Computed values

With phonons at Γ and the response to a field (r²SCAN), we obtain for zircon-type ScVO4 (I41/amd) a static permittivity, as AMSET was given it of 17.6 and a polar phonon's effective energy of 71 meV. With phonons at Γ and the response to a field (r²SCAN), we obtain for Pd$_2$BaO$_3$ (No. 141) (temperature: 900, bands: hse06, carriers: electrons, doping: 19) a static permittivity, as AMSET was given it of 18.1 and a polar phonon's effective energy of 24 meV. With phonons at Γ and the response to a field (r²SCAN), we obtain for CuAgO$_2$ (No. 88) (temperature: 600, bands: hse06, carriers: holes, doping: 19) a static permittivity, as AMSET was given it of 25.7 and a polar phonon's effective energy of 22 meV. With phonons at Γ and the response to a field (r²SCAN), we obtain for FeWSi (No. 216) a static permittivity, as AMSET was given it of 44.2 and a polar phonon's effective energy of 50 meV.